Compound, Symmetry, System, measured, Functional, Remark, Calculated E_gap [eV]
orthorhombic PtTe, "Cmcm, No. 63", -, "PtTe (orthorhombic): band gap 0 eV (a metal, no gap)", DFT-HSE06, -, 0.0
orthorhombic LaCuSnS3, "Ama2, No. 40", at the lattice parameters of YCuSnS3, -, DFT-PBEsol, "doubtful: a control may not isolate what it is meant to, or may not be quite as described", 1.2